Computed values

With r²SCAN with HSE06 band edges, we obtain for a Vac(Ba) center in Ba₂DySbO₆ (space group Fm3̄m) (remark: further charges may be stable) a zero phonon line (electron capture at charge -1) of 4.83 eV, a relaxation energy (electron capture at charge -1) of 0.98 eV, a mean phonon energy (electron capture at charge -1) of 50 meV, a lower bound on the Huang Rhys factor (electron capture at charge -1) of 19.7, a classical barrier to nonradiative capture (electron capture at charge -1) of 3.79 eV and an emission peak if radiative (electron capture at charge -1) of 3.85 eV.